Calculated properties

Formula  Space group  Method  Result
intermetallic TiAg4Zn5  P4/mmm  r2SCAN  unit cell volume (Z = 1) 155.2 Å³
intermetallic AgAl  P-6m2  PET-OMat-S (machine-learned potential)  unit cell volume 33.65 Å³; number of formula units Z 1
rubidium manganese titanium oxide RbMn3TiO8  Cm  r2SCAN  unit cell volume 399.9 Å³; number of atoms in the cell 26; volume per atom 15.38 Å³
BePbSb2  I-42d  r2SCAN  unit cell volume (16 atoms) 469.5 Å³; volume per atom 29.34 Å³
chalcopyrite CuGaS2  -  r2SCAN  unit cell volume 297.3 Å³; number of atoms in the cell 16
gold tin antimonide AuSn2Sb2  C222  r2SCAN+D3(BJ)  unit cell volume 516.6 Å³; number of atoms in the cell 20
PbCdTe2  R-3m  MACE-MPA-0 (machine-learned potential)  unit cell volume (hexagonal axes, 12 atoms) 382.5 Å³
Lu2C3Cl2  P-3m1  r2SCAN+D4  unit cell volume (Z = 1) 131.3 Å³
intermetallic Ni9RhIr2  C2/m  r2SCAN  unit cell volume (24 atoms) 277.7 Å³; volume per atom 11.57 Å³
LuOF  Pnma  LDA  unit cell volume 147.1 Å³; number of atoms in the cell 12
intermetallic CoPt4Cd  P4/mmm  MACE-MPA-0 (machine-learned potential)  unit cell volume 92.98 Å³; number of formula units Z 1
intermetallic Lu2Ni2Al  Immm  r2SCAN  unit cell volume (10 atoms) 174.8 Å³; volume per atom 17.48 Å³
hafnium niobium nitride HfNbN2  P-6m2  PBE  unit cell volume (4 atoms) 44.93 Å³
intermetallic Y2ScCu3  P4/mmm  BEEF-vdW  unit cell volume 120.1 Å³; number of atoms in the cell 6
BaLi2O2  I41/amd  MACE-MPA-0 (machine-learned potential)  unit cell volume 325.6 Å³; number of formula units Z 4
CuGaSeS  Cc  HSEsol  unit cell volume (16 atoms) 316.5 Å³
K2Zn2AsSb  P-6m2  r2SCAN  unit cell volume 172.7 Å³; number of formula units Z 1; volume per atom 28.79 Å³
K2HgPo2  Ibam  r2SCAN+rVV10  unit cell volume 798.8 Å³; number of formula units Z 4
SnZn4SeTe4  I4/mmm  PBEsol  unit cell volume 466.6 Å³; number of formula units Z 2
Zr2N2O  C2/m  PBEsol  unit cell volume (30 atoms) 358.2 Å³
SnGe2O6  C2/c  SevenNet-0 (machine-learned potential)  unit cell volume (Z = 4) 496.6 Å³; volume per atom 13.79 Å³
calcium zinc fluoride CaZn2F6  P-31m  r2SCAN  unit cell volume (9 atoms) 116.5 Å³
intermetallic Ag4Cu  R-3m  EAM (force field)  unit cell volume (hexagonal axes) 244.0 Å³; number of atoms in the cell 15
TaRu3  I4/mmm  MACE-MPA-0 (machine-learned potential)  unit cell volume (8 atoms) 118.4 Å³
α-BiB3O6  C2  r2SCAN  unit cell volume 227.2 Å³; number of formula units Z 2; volume per atom 11.36 Å³
spinel Si3N4  -  PBEsol  unit cell volume 464.7 Å³; number of formula units Z 8
Au2GeP2  Cmcm  PBE  unit cell volume (20 atoms) 404.9 Å³
GeSiCSn  R3m  PBEsol  unit cell volume (hexagonal axes) 220.6 Å³; number of atoms in the cell 12; volume per atom 18.38 Å³
Pt2S2SeTe  Pm  r2SCAN+D3(BJ)  unit cell volume 121.5 Å³; number of atoms in the cell 6
In2SeS  R3m  r2SCAN+rVV10  unit cell volume (hexagonal axes) 333.8 Å³; number of formula units Z 3; volume per atom 27.82 Å³
Ag2MgGeTe4  I-4  r2SCAN  unit cell volume 511.2 Å³; number of atoms in the cell 16
Sn3GeSi4C8  R3m  PET-OMat-S (machine-learned potential)  unit cell volume (hexagonal axes, 48 atoms) 617.1 Å³